{"formula": "RhCo6Pt", "sg": "P4/mmm, #123", "case": "(100) plane strained biaxially by -3%", "xc": "GGA-PBEsol", "remark": "doubtful", "energy relative to the unstrained cell [meV/atom]": 20.78}
{"formula": "Sr2V2O7", "sg": "P-1", "xc": "r²SCAN", "elastic constant (C11) [GPa]": 165, "elastic constant (C12) [GPa]": 42.3, "elastic constant (C13) [GPa]": 50.5, "elastic constant (C22) [GPa]": 141, "elastic constant (C23) [GPa]": 42.5, "elastic constant (C33) [GPa]": 127}
{"formula": "Pd6InSb2", "sg": "P-62m", "xc": "r²SCAN", "states at the Fermi level per eV per atom of its element (Pd 4d)": 0.12, "states at the Fermi level per eV per atom of its element (In 5s)": 0.033, "states at the Fermi level per eV per atom of its element (In 5p)": 0.14, "states at the Fermi level per eV per atom of its element (Sb 5s)": 0.062, "states at the Fermi level per eV per atom of its element (Sb 5p)": 0.24}
{"formula": "Ag2MgF4", "sg": "Cmmm, #65", "xc": "r²SCAN", "electron effective mass [m_e]": 0.56}
{"formula": "Ge2TeSe", "sg": "R3m, #160", "case": "gallium-on-germanium substitution, 3a site, fractional coordinates 0, 0, 0.17, growth limit where the defect forms most readily", "xc": "r2SCAN+rVV10 with HSE06 band edges", "formation energy with Fermi level at valence band top (charge 0) [eV]": 0.80, "formation energy with Fermi level at valence band top (charge -1) [eV]": 0.81}
{"formula": "CrMnIrGe", "sg": "F-43m, #216", "xc": "r²SCAN", "interband ε2 (0.5 eV)": 23, "interband ε2 (0.75 eV)": 17, "interband ε2 (1 eV)": 16, "interband ε2 (1.25 eV)": 17, "interband ε2 (1.5 eV)": 17, "interband ε2 (2 eV)": 18}
{"formula": "TlBrF2", "sg": "C2/m, #12", "xc": "r2SCAN+rVV10", "electrons per atom (filled shells, F 2p)": 5.6, "band centre from the valence band top (filled shells, F 2p) [eV]": -2.54}
{"formula": "HfMn2B2", "sg": "I4/mmm, #139", "xc": "r²SCAN", "quadrupole coupling size (Mn) [MHz]": 32.0, "highest NQR line (Mn) [MHz]": 9.59, "field gradient Vzz (B) [×10²¹ V/m²]": -0.11, "field gradient's asymmetry (B)": 0.00, "quadrupole coupling size (B) [MHz]": 0.108, "highest NQR line (B) [MHz]": 0.054}